DFT results

formula, symmetry, functional, remark, result
sulvanite Cu3VS4, P-43m, BLYP, -, conventional cell volume 173.8 Å³; number of formula units Z 1
SrCa6Ge, P4/mmm, LDA, -, cell volume 261.8 Å³; number of atoms in the cell 8
ZrTiSiGe, Pm, PET-OMAD-S (machine-learned potential), -, unit cell volume 131.4 Å³; number of formula units Z 2
Y4In4O11, P1, r²SCAN+rVV10, -, conventional cell volume 253.7 Å³; number of formula units Z 1
CdZnGe2P4, I-4, r²SCAN+rVV10, -, conventional cell volume 335.0 Å³; number of atoms in the cell 16
Ta4CoAs, P4/mcc, r2SCAN, -, unit cell volume 193.3 Å³; number of formula units Z 2
SnGeS2Te2, Pm, PBE+D3, doubtful: this method may have relaxed the cell to another structure than the given one, cell volume 167.7 Å³; number of atoms in the cell 6
niobium phosphide, I4_1md, r2SCAN, -, unit cell volume 127.5 Å³; number of formula units Z 4
CaZn2N2, P-3m1, vdW-DF3-opt2, -, volume of the conventional unit cell 61.25 Å³; number of atoms in the cell 5
molybdenum trichloride, P6_3/mcm, r²SCAN+U+rVV10, -, unit cell volume 203.9 Å³; number of atoms in the cell 8
ScHf4N5, R-3m, r2SCAN, -, volume of the unit cell (hexagonal axes) 346.2 Å³; number of atoms in the cell 30; volume per atom 11.54 Å³
YbZnSi, P6_3/mmc, r2SCAN, -, volume of the unit cell (Z = 2) 116.6 Å³; volume per atom 19.44 Å³